crystal  symmetry  system  method  remark  result
CaMgPd  Pnma  -  r²SCAN  -  density of states at the Fermi level 0.40 per eV per atom
amorphous Hf62Mg17Zr15Si6 oxynitride with 11% N  -  -  r2SCAN+rVV10  a learned potential made the glass  vibrational specific heat (harmonic, T = 500 K) 0.384 kJ/(kg K); vibrational specific heat (harmonic, T = 600 K) 0.397 kJ/(kg K)
Ca4Ta6O19  I23  -  r²SCAN  signs depend on the cell's orientation  r41 2.55 pm/V
(100)-oriented Heusler Co2NbSn surface  -  terminated by a half layer of Co, with NbSn beneath  r²SCAN  -  μ_loc (topmost Co atoms) 1.33 μ_B